First-principles data

KCa4(BO3)3 (Ama2) was studied in r²SCAN with HSE06 band edges (remark: only lower bounds), where its p-type pinning energy E_pin(p) − E_VBM equals 1.05 eV and its n-type pinning energy below the conduction band minimum equals 1.74 eV.
Cu2MgS3SeSi (Cm) was studied in r²SCAN with HSE06 band edges, where its p-type pinning energy E_pin(p) − E_VBM equals 0.13 eV and its n-type pinning energy below the conduction band minimum equals 1.65 eV.
Within r²SCAN with HSE06 band edges, O6Si2Ti (C2/c) (remark: only lower bounds) is found to have a p-type pinning energy E_pin(p) − E_VBM of 1.43 eV and an n-type pinning energy below the conduction band minimum of -1.03 eV.
Within r²SCAN with HSE06 band edges, orthorhombic perovskite InO3Pr is found to have a p-type pinning energy E_pin(p) − E_VBM of 0.68 eV and an n-type pinning energy below the conduction band minimum of 0.17 eV.
Within r²SCAN+rVV10 with HSE06 band edges, Ag2GaInSe4 (I-4) is found to have a p-type pinning energy E_pin(p) − E_VBM of 0.00 eV and an n-type pinning energy below the conduction band minimum of 0.12 eV.
HgZn2Se3 (Cc) was studied in r²SCAN+rVV10 with HSE06 band edges, where its p-type pinning energy E_pin(p) − E_VBM equals -0.29 eV and its n-type pinning energy below the conduction band minimum equals -0.10 eV.
H-BLaO3 was studied in r²SCAN with HSE06 band edges, where its p-type pinning energy E_pin(p) − E_VBM equals 0.98 eV and its n-type pinning energy below the conduction band minimum equals 1.43 eV.